Calculated properties

At the r2SCAN level, Ba3TaO6 [C2/m] shows an E_hull of 104 meV per atom, a cohesive energy per atom of 6.03 eV/atom, a D(EF) of 0.47 per eV per atom, a Sommerfeld constant without mass enhancement of 11.1 mJ/(mol K²), a ρ of 6.54 g/cm3 and a formation energy per atom including spin-orbit coupling of -2.915 eV/atom.
At the r2SCAN+DMFT at 600 K with a fixed double counting level, LaNi2GeH [Cmcm] shows a share of the density of states projected onto magnetic ions at the poorer gap edge in dynamical mean-field theory (0 if there is no gap or a wide band sets it) of 0.00 % and an electronic heat capacity coefficient by DMFT of 5.45 mJ/(mol K²).
According to r2SCAN, CuGaMgPd [F4̄3m, #216] has an E_hull of 43 meV per atom, a cohesive energy per atom of 3.56 eV/atom, a D(EF) of 0.29 per eV per atom, a Sommerfeld constant without mass enhancement of 2.72 mJ/(mol K²) and a ρ of 7.61 g/cm3.
According to r2SCAN, Pt2Ga3 has a volumetric change from elements to compound of -7.18 %, a ΔHf of -309.95 kJ/mol, an energy above competing phases of 2.75 kJ/mol, a tensile modulus of 128.100 GPa, a bulk modulus B of 152.4 GPa and a shear modulus of elasticity of 47.1 GPa.
According to PBEsol+DMFT, Co₂Sc₇Se₂(010) [Imm2, #44] (t_film = 6.9 Å) has a Sommerfeld parameter γ of 49.26 mJ/(mol K²).
At the r2SCAN level, CaPtP [P-6m2] shows an E_hull of 26 meV per atom, a cohesive energy per atom of 4.98 eV/atom, a D(EF) of 0.39 per eV per atom, a Sommerfeld constant without mass enhancement of 2.79 mJ/(mol K²), a ρ of 7.40 g/cm3 and a formation energy per atom including spin-orbit coupling of -1.244 eV/atom.
At the r2SCAN level, RuSnZr [P4/nmm, #129] shows an E_hull of 80 meV per atom, a cohesive energy per atom of 5.64 eV/atom, a D(EF) of 0.28 per eV per atom, a Sommerfeld constant without mass enhancement of 1.95 mJ/(mol K²), a ρ of 8.43 g/cm3 and a formation energy per atom including spin-orbit coupling of -0.556 eV/atom.
At the r2SCAN level, Na8TiAs4 [Fd-3m] shows a phonon entropy at 50 K of 48 J/(mol K), a phonon entropy at 100 K of 164 J/(mol K), a phonon entropy at 200 K of 344 J/(mol K), a phonon entropy at 298 K of 464 J/(mol K), a phonon entropy at 600 K of 685 J/(mol K) and a phonon entropy at 1000 K of 849 J/(mol K).
According to PET-MAD, harmonic, at constant volume, on a structure that the potential relaxed and DFT didn't, AuCa₄Sb₃ [Cc, #9] has a harmonic vibrational heat capacity at T = 298 K using a machine-learning force field (MLFF) of 192.8 J/(mol K).
At the PBEsol+DMFT level, CoCu₈ [I4/mmm, #139] shows a Sommerfeld parameter γ of 48.303 mJ/(mol K²).
At the r2SCAN+U level, F₃OW [P2₁2₁2₁, #19] shows a phonon entropy at 50 K of 11.0 J/(mol K), a phonon entropy at 100 K of 34.0 J/(mol K), a phonon entropy at 200 K of 79.0 J/(mol K), a phonon entropy at 298 K of 115.5 J/(mol K), a phonon entropy at 600 K of 191.5 J/(mol K) and a phonon entropy at 1000 K of 252.0 J/(mol K).
At the PBEsol+DMFT level, TaIrRhZn [I-4m2] shows a Sommerfeld parameter γ of 2.752 mJ/(mol K²).
At the r2SCAN level, LaO₆SbZr [P312, #149] shows a phonon entropy at 50 K of 15.3 J/(mol K), a phonon entropy at 100 K of 50.4 J/(mol K), a phonon entropy at 200 K of 122.4 J/(mol K), a phonon entropy at 298 K of 184.5 J/(mol K), a phonon entropy at 600 K of 320.4 J/(mol K) and a phonon entropy at 1000 K of 430.2 J/(mol K).
According to r2SCAN, CoSiZr₄ [I422, #97] has an E_hull of 57 meV per atom, a cohesive energy per atom of 5.82 eV/atom, a D(EF) of 0.68 per eV per atom, a Sommerfeld constant without mass enhancement of 9.60 mJ/(mol K²) and a ρ of 6.57 g/cm3.
At the r2SCAN level, PdBi with 2/10 substitution of Pd atoms by Pt shows a volumetric change from elements to compound of -12.4 %, a ΔHf of -0.301 eV/atom and an energy above competing phases of -0.00054 eV/atom.
According to PBEsol+DMFT, S₈SnTaTiV [P2/m, #10] has a Sommerfeld parameter γ of 60.61 mJ/(mol K²).